How well do first-principles methods describe EuF2 (Fm-3m)?

### Bulk modulus
| source | value | notes |
|---|---|---|
| hybrid DFT (HSE06) | 69.6 GPa | calculated |
| DFT-PBE | 65.6 GPa | calculated |
| r2SCAN0 | 77.7 GPa | calculated |
| PBE+D3 | 69.2 GPa | calculated |
| BLYP | 63.1 GPa | calculated |
| PBE0 | 70.2 GPa | calculated |
| optB86b-vdW | 73.2 GPa | calculated |
| DFT (LDA) | 90.3 GPa | calculated |
| AM05 | 70.2 GPa | calculated |
| r2SCAN+D3 | 79.1 GPa | calculated |
| PET-OMat, Reuss's bound at 300 K, on a structure that the potential relaxed and DFT didn't | 63.6 GPa | calculated |
| DFT-PBEsol | 75.7 GPa | calculated |
| DFT (r2SCAN) | 77 GPa | calculated |
| vdW-DF2 | 67 GPa | calculated |
| expt. | 64.4 GPa | fluorite, 300 K, adiabatic, ultrasonic pulse |

### Poisson's ratio
| source | value | notes |
|---|---|---|
| DFT (LDA) | 0.333 | calculated |
| optB88-vdW | 0.319 | calculated |
| DFT-PBE | 0.307 | calculated |
| hybrid DFT (HSE06) | 0.299 | calculated |
| PBE+D3 | 0.312 | calculated |
| AM05 | 0.309 | calculated |
| optB86b-vdW | 0.318 | calculated |
| BLYP | 0.303 | calculated |
| PBE0 | 0.3 | calculated |
| RPBE | 0.294 | calculated |
| r2SCAN0 | 0.306 | calculated |
| DFT-PBEsol | 0.318 | calculated |
| r2SCAN+D4 | 0.315 | calculated |
| DFT (r2SCAN) | 0.312 | calculated |
| expt. | 0.294 | fluorite, single crystal, 300 K, Hill average of single-crystal constants, ultrasonic pulse |

### Transverse speed of sound
| source | value | notes |
|---|---|---|
| DFT (r2SCAN) | 2.26 km/s | calculated |
| expt. | 2.208 km/s | fluorite, 300 K, Hill average, ultrasonic pulse |

### C11
| source | value | notes |
|---|---|---|
| revPBE+D3 | 107 GPa | calculated |
| optB86b-vdW | 116 GPa | calculated |
| DFT-PBE | 111 GPa | calculated |
| PBE0 | 119 GPa | calculated |
| DFT (LDA) | 136 GPa | calculated |
| hybrid DFT (HSE06) | 119 GPa | calculated |
| HSEsol | 128 GPa | calculated |
| DFT (r2SCAN) | 124 GPa | calculated |
| DFT-PBEsol | 121 GPa | calculated |
| optB88-vdW | 117 GPa | calculated |
| r2SCAN+D3 | 126 GPa | calculated |
| HSE06+D3 | 124 GPa | calculated |
| BLYP | 108 GPa | calculated |
| r2SCAN+rVV10 | 128 GPa | calculated |
| expt. | 107.4 GPa | fluorite, single crystal, 300 K, ultrasonic |
| expt. | 121.6 GPa | fluorite, single crystal, 77 K, ultrasonic |

### C12
| source | value | notes |
|---|---|---|
| DFT-PBEsol | 53.2 GPa | calculated |
| BLYP | 40.8 GPa | calculated |
| PBE0 | 45.5 GPa | calculated |
| revPBE+D3 | 40.3 GPa | calculated |
| HSE06+D3 | 50.4 GPa | calculated |
| r2SCANh | 52.7 GPa | calculated |
| B3LYP | 44.1 GPa | calculated |
| DFT-PBE | 43.1 GPa | calculated |
| r2SCAN+D3 | 55.5 GPa | calculated |
| optB88-vdW | 52.1 GPa | calculated |
| DFT (r2SCAN) | 53.5 GPa | calculated |
| revPBE | 34.3 GPa | calculated |
| hybrid DFT (HSE06) | 45 GPa | calculated |
| DFT (LDA) | 67.7 GPa | calculated |
| expt. | 50.1 GPa | fluorite, single crystal, 77 K, ultrasonic |
| expt. | 43.4 GPa | fluorite, single crystal, 300 K, ultrasonic |